DFT results

CoPt<sub>3</sub>Fe<sub>12</sub> in P4/mmm by r²SCAN → magnetization M 2.31 μB per atom
cubic Li<sub>2</sub>AgSb(110) deposited on monoclinic SrAl<sub>4</sub>O<sub>7</sub>(001) by r2SCAN+rVV10 with HSE06 band edges → valence band offset (film relative to the substrate) 4.38 eV, conduction band offset (film relative to the substrate) -0.55 eV
CaEuH<sub>2</sub>Cl<sub>2</sub> in P4mm by r²SCAN → CBM effective mass 0.69 mₑ
ScWN<sub>3</sub> in R3c, electrons as charge carriers by HSE06 + spin-orbit coupling → S at carrier concentration 1e+18 cm⁻³ and T = 900 K -701 μV K⁻¹, S at carrier concentration 1e+19 cm⁻³ and T = 900 K -503 μV K⁻¹, S at carrier concentration 1e+20 cm⁻³ and T = 900 K -309 μV K⁻¹, S at carrier concentration 1e+21 cm⁻³ and T = 900 K -147 μV K⁻¹
CuRh(SO<sub>4</sub>)<sub>2</sub> in C2/m by r²SCAN → single-crystal elastic constant C46 13.7 GPa
scheelite-type strontium molybdate, oxygen-site chlorine, at the chemical potential limit most favorable to the defect by r2SCAN with HSE06 band edges → formation energy at the VBM for charge state +1 -1.47 eV, formation energy at the VBM for charge state 0 1.96 eV
Mo2IrPt in Pmmm by r²SCAN → CIE L* 84, a* coordinate in CIELAB color space -1, b* 1, C*<sub>ab</sub> 1
Co<sub>2</sub>HfSi<sub>2</sub> in I4/mmm by r²SCAN → frequency of the lowest Γ-point optical mode (negative values denote imaginary frequencies) 142.4 1/cm